We ran r2SCAN meta-GGA on Ho5In3 (P63/mcm) and found that its E_above_hull is 24 meV/atom, its electronic density of states at the Fermi level N(EF) is 1.15 per eV per atom, its bare Sommerfeld coefficient is 21.76 mJ/(mol K²) and its mass per unit volume is 8.53 g/cm3. We ran r2SCAN meta-GGA on Ir2Ta (I41/amd) and found that its E_above_hull is 0.0 meV/atom, its atomisation energy per atom is 8.12 eV atom⁻¹, its electronic density of states at the Fermi level N(EF) is 0.38 per eV per atom, its bare Sommerfeld coefficient is 2.73 mJ/(mol K²), its mass per unit volume is 20.57 g/cm3 and its E_form (SOC) is -0.726 eV atom⁻¹. We ran r2SCAN meta-GGA on FeMoRh14 (P4/mmm) and found that its E_above_hull is 28 meV/atom, its atomisation energy per atom is 5.48 eV atom⁻¹, its electronic density of states at the Fermi level N(EF) is 1.08 per eV per atom, its bare Sommerfeld coefficient is 41.0 mJ/(mol K²) and its mass per unit volume is 12.02 g/cm3. When YAuZn3 (Cmcm) is calculated with r2SCAN meta-GGA, the E_above_hull is 32 meV/atom, the atomisation energy per atom is 2.87 eV atom⁻¹, the electronic density of states at the Fermi level N(EF) is 0.43 per eV per atom, the bare Sommerfeld coefficient is 5.00 mJ/(mol K²), the mass per unit volume is 8.63 g/cm3 and the E_form (SOC) is -0.495 eV atom⁻¹. When Au4MnSn (P4/mmm) is calculated with r2SCAN meta-GGA, the E_above_hull is 59 meV/atom, the atomisation energy per atom is 3.51 eV atom⁻¹, the electronic density of states at the Fermi level N(EF) is 0.30 per eV per atom, the bare Sommerfeld coefficient is 4.20 mJ/(mol K²), the mass per unit volume is 14.43 g/cm3 and the E_form (SOC) is -0.143 eV atom⁻¹. We ran r2SCAN meta-GGA on CaFeRhC2 (I-4m2) and found that its E_above_hull is 361 meV/atom, its atomisation energy per atom is 5.36 eV atom⁻¹, its electronic density of states at the Fermi level N(EF) is 0.28 per eV per atom, its bare Sommerfeld coefficient is 3.30 mJ/(mol K²) and its mass per unit volume is 5.69 g/cm3. We ran r²SCAN+rVV10 on Cu3MoCl9 (Cc) and found that its E_above_hull is 94 meV/atom, its atomisation energy per atom is 3.18 eV atom⁻¹, its electronic density of states at the Fermi level N(EF) is 0.30 per eV per atom, its bare Sommerfeld coefficient is 9.1 mJ/(mol K²) and its mass per unit volume is 3.11 g/cm3. We ran r2SCAN meta-GGA on LaCo3SiB (P6/mmm) and found that its E_above_hull is 55 meV/atom, its atomisation energy per atom is 5.23 eV atom⁻¹, its electronic density of states at the Fermi level N(EF) is 0.33 per eV per atom, its bare Sommerfeld coefficient is 4.62 mJ/(mol K²) and its mass per unit volume is 7.74 g/cm3.